DFT results

## CaTe2Cl (Cmcm)
a learned potential, which relaxed it where DFT didn't results
volume of the structure optimised with an ML potential alone: 27.93 Å^3/atom
formation energy from geometry optimization with a machine learning interatomic potential alone: -1.388 eV/atom
energy above hull (E$_{hull}$) from relaxation with only a machine learning interatomic potential: 127 meV atom⁻¹

## Ti2Pt2GeSi (P-4m2), +6.75% shear strain between [001] and [110]
DFT (PBEsol) results
frequency of the lowest Γ-point optical mode (negative values denote imaginary frequencies): 109.9 cm^-1
mean κ$_{lat}$ (T = 300 K): 23.02 W m⁻¹ K⁻¹
κ$_L$ perpendicular to c at 300 K: 23.24 W m⁻¹ K⁻¹
κ$_{ph}$ ∥ c at 300 K: 22.56 W m⁻¹ K⁻¹
directionally averaged lattice thermal conductivity at 300 K without isotope scattering: 23.56 W m⁻¹ K⁻¹

## sulphohalite (Na$_6$(SO$_4$)$_2$ClF)
HSE06 hybrid DFT results
theoretical energy band gap: 6.63 eV

## CoThI$_6$ (cobalt thorium iodide) (No. 2)
r²SCAN+U+rVV10 results
formation energy per atom: -0.92 eV/atom

## yttrium palladium borocarbide (YPd$_2$B$_2$C) (No. 139)
AM05 results
near-Fermi-level density of states (DOS, window half-width ≈ 0.2 eV): 0.446 states/eV per atom

## CsOsTeO$_6$ (No. 13)
r²SCAN+rVV10 results
density ρ: 6.90 g cm⁻³
decomposition energy ΔE$_d$ (compound minus competing phases): -27 meV atom⁻¹
E$_{coh}$: 4.62 eV/atom

## Th3P4-type Nd$_3$Se$_4$
r²SCAN+rVV10 results
density ρ: 7.07 g cm⁻³
decomposition energy ΔE$_d$ (compound minus competing phases): 27 meV atom⁻¹
density of states at the Fermi level: 0.70 per eV per atom

## La-Pt-Sn compound La$_2$Pt$_2$Sn (No. 127)
r2SCAN meta-GGA results
theoretical energy band gap: 0.00 eV